Calculated properties

crystal & space group & method & result \\
\hline
Rb$_{2}$CaMgF$_{6}$ & Fm$\bar{3}$m, #225 & DFT (r2SCAN) & cell parameter a 8.481 Å; ρ 3.804 g/cm3; mean NN distance 2.225 Å \\
ZnAl4O7 & C2/c & DFT (r2SCAN) & cell parameter a 12.62 Å; unit-cell edge length b 8.937 Å; c 5.126 Å \\